Calculated properties

1. Mo2 Rh1 (Fd-3m, No. 227): SevenNet-l3i5 (machine-learned potential) unit cell volume 387.6 Å³, number of atoms in the cell 24
2. Mo1 Si4 Ti1 (F222, No. 22): DFT (PBE) unit-cell volume 332.8 Å³, number of atoms in the cell 24
3. Ag5 Se6 Sn1 (C2/m, No. 12): DFT (PBEsol) volume of the unit cell 496.2 Å³, number of atoms in the cell 24
4. Ba3 Ge1 S5 (Pnma, No. 62): rVV10 unit cell volume 1013 Å³, number of atoms in the cell 36
5. Ga1 Pt3 (R-3m, No. 166): DFT (PBEsol) volume of the conventional unit cell (hexagonal axes, 12 atoms) 176.6 Å³
6. BaSr3Zr2S4Te4 (Amm2): PET-OMat-S+D3(BJ) (machine-learned potential) conventional cell volume 822.1 Å³, number of formula units Z 2
7. Ag1 In1 Sn3 (C2/m, No. 12): r2SCAN meta-GGA unit cell volume 525.7 Å³, number of formula units Z 4, volume per atom 26.28 Å³
8. Al7 La24 Mg1 O48 (Cm, No. 8): HSE06 hybrid DFT cell volume V 2486 Å³, number of atoms in the cell 160, volume per atom 15.54 Å³
9. Co2 Cu1 V1 Zr2 (C2/m, No. 12): AM05 volume of the conventional unit cell (12 atoms) 170.0 Å³
10. Mo2Co3Si (P63/mmc): r2SCAN meta-GGA unit cell volume (12 atoms) 142.9 Å³
11. La1 Sn6 V6 (P6/mmm, No. 191): r2SCAN meta-GGA unit cell volume 260.1 Å³, number of atoms in the cell 13
12. Hf1 Pd4 Zr1 (Cmmm, No. 65): WC unit cell volume 199.6 Å³, number of formula units Z 2
13. Ag1 Ba1 Bi1 S3 (P2_1/m, No. 11): MACE-MPA-0 (machine-learned potential) cell volume V 326.0 Å³, number of atoms in the cell 12, volume per atom 27.16 Å³
14. cesium hexachloroplatinate(IV) (Fm-3m, No. 225): DFT (PBE) cell volume (Z = 4) 1189 Å³
15. Cd3 S2 Te1 (C2, No. 5): Stillinger-Weber (force field) (remark: doubtful) cell volume 637.6 Å³, number of atoms in the cell 24
16. Co2 Ge2 Sr1 (I4/mmm, No. 139): DFT (PBE) unit cell volume 177.6 Å³, number of atoms in the cell 10
17. Au3 Cs1 Rb2 Sb2 (R-3m, No. 166): MS0 cell volume (hexagonal axes) 846.7 Å³, number of atoms in the cell 24
18. diboron trioxide (Imm2, No. 44): HSE06 hybrid DFT volume of the unit cell (10 atoms) 73.70 Å³, volume per atom 7.370 Å³
19. TcAs4 (P-1): HSE06 hybrid DFT unit cell volume (10 atoms) 190.9 Å³
20. Ta1 Ti1 W2 (Pm, No. 6): optB86b-vdW cell volume V (4 atoms) 65.27 Å³
21. Hf1 O7 Si2 Ta1 (C2, No. 5): AM05 cell volume V 256.5 Å³, number of formula units Z 2, volume per atom 11.66 Å³
22. As1 Ge2 Mg2 P3 (C2, No. 5): SevenNet-0 (machine-learned potential) unit cell volume 372.6 Å³, number of atoms in the cell 16
23. CuMn2NbO6 (R3): HSE06 hybrid DFT cell volume (hexagonal axes) 331.6 Å³, number of formula units Z 3
24. B4 Co4 Ta1 Y1 (P4/mmm, No. 123): DFT (PBEsol) volume of the unit cell (10 atoms) 103.8 Å³